DFT results

formula	space group	system	functional	remark	highest stable charge state [e]
C-type scandium sesquioxide	-	N incorporated on the O sublattice complexed with N incorporated on the O sublattice (N_O–N_O)	HSE	the host may rearrange around N_O–N_O(+4); shallow levels aren't counted	4
2H-MoS2	P63/mmc	P on S's site next to a vacancy of Mo	HSE	P_S–v_Mo(0) can rearrange into a lower defect; P_S–v_Mo can rearrange into a lower defect; shallow levels aren't counted	0